[MACE-MPA-0 (machine-learned potential)] SnAg2BaSe4 (I-42m, tetragonal): cell volume V (16 atoms) = 461.2 Å³
[DFT (r2SCAN)] ZnSc5 (C2/m, monoclinic): volume of the unit cell = 275.6 Å³, number of atoms in the cell = 12
[r2SCAN+U+rVV10] ordered W0.5Mo0.5Cl3 (P-31c, trigonal): unit-cell volume = 385.8 Å³, number of atoms in the cell = 16
[DFT (r2SCAN)] Fe2Si3 (P-4c2, tetragonal): cell volume = 234.2 Å³, number of formula units Z = 4, volume per atom = 11.71 Å³